Simulation summary

Li2AgPSe4 (space group I-42m) was studied in PBEsol+D3(BJ), where its unit-cell volume (Z = 2) equals 346.1 Å³ and its volume per atom equals 21.63 Å³.
Ba2MgMoO6 (space group Fm-3m) was studied in r2SCAN+U, where its unit-cell volume equals 531.2 Å³ and its number of formula units Z equals 4.
CaGeO3 wollastonite (space group P-1) was studied in r²SCAN, where its unit-cell volume (30 atoms) equals 434.1 Å³.
Mn3Fe (space group P4/mmm, no. 123) was studied in r²SCAN, where its unit-cell volume (4 atoms) equals 52.32 Å³.
HfZrN2 (space group P4/mmm, no. 123) was studied in r²SCAN, where its unit-cell volume equals 47.24 Å³ and its number of formula units Z equals 1.
Within r²SCAN, CaCo2B2N (space group I4/mmm, no. 139) is found to have a unit-cell volume (12 atoms) of 123.5 Å³.
Nb3WTe6Se2 (space group Imm2, no. 44) was studied in vdW-DF3-opt2, where its unit-cell volume (Z = 2) equals 589.2 Å³.
Within r2SCAN+U+rVV10, FeBr2 (iron(II) bromide) (space group I-42d, no. 122) is found to have a unit-cell volume of 355.6 Å³ and a number of atoms in the cell of 12.
Within LAK, Cs4CdPb3Br12 (space group Im-3m, no. 229) is found to have a unit-cell volume of 1626 Å³ and a number of formula units Z of 2.
Within r2SCAN+U, La3Mg4Sb5O21 (space group C2, no. 5) is found to have a unit-cell volume (Z = 4) of 1668 Å³.
Within r²SCAN, Cd6MgZnS6Se2 (space group Fmm2, no. 42) is found to have a unit-cell volume (64 atoms) of 1604 Å³.
CdZn2O3 (space group Imm2, no. 44) was studied in LDA, where its unit-cell volume (Z = 2) equals 153.1 Å³.
Within r²SCAN, Hf6FeAs2 (space group P-62m) is found to have a unit-cell volume of 167.6 Å³ and a number of formula units Z of 1.
Cd4ZnO5 (space group Cmc2_1, no. 36) was studied in HSE06, where its unit-cell volume equals 610.8 Å³ and its number of formula units Z equals 4.
Within CHGNet 0.3.0 (machine-learned potential), B1 aluminum nitride is found to have a unit-cell volume of 67.18 Å³, a number of atoms in the cell of 8 and a volume per atom of 8.398 Å³.
AgFeF4 (space group Cmcm, no. 63) was studied in r2SCAN+U, where its unit-cell volume equals 330.0 Å³ and its number of atoms in the cell equals 24.
Ga7AlN2As6 (space group R3m, no. 160) was studied in MACE-MPA-0 (machine-learned potential), where its unit-cell volume (hexagonal axes) equals 978.7 Å³ and its number of formula units Z equals 3.
Within BLYP, SrCaPtCu (space group F-43m, no. 216) is found to have a unit-cell volume of 400.8 Å³ and a number of formula units Z of 4.
Rb2CuAgZn2S4 (space group C2/m, no. 12) was studied in PET-MAD-S 1.6 (machine-learned potential), where its unit-cell volume (20 atoms) equals 484.9 Å³.
Within r2SCAN+rVV10, NdScSe3 (space group Pnma) is found to have a unit-cell volume of 487.2 Å³ and a number of formula units Z of 4.
MgHg3STe3 (space group Pmm2, no. 25) was studied in PET-OMAD-S (machine-learned potential), where its unit-cell volume (8 atoms) equals 250.7 Å³ and its volume per atom equals 31.34 Å³.
Ga3AlN4 (space group Cm, no. 8) was studied in MACE-MPA-0+D3(BJ) (machine-learned potential), where its unit-cell volume equals 178.9 Å³ and its number of atoms in the cell equals 16.
cubic double perovskite cesium silver indium bromide was studied in GGA-PBEsol, where its unit-cell volume equals 1300 Å³, its number of formula units Z equals 4 and its volume per atom equals 32.51 Å³.
RhAl2In (space group I-4m2, no. 119) was studied in HSE06, where its unit-cell volume (Z = 2) equals 128.0 Å³.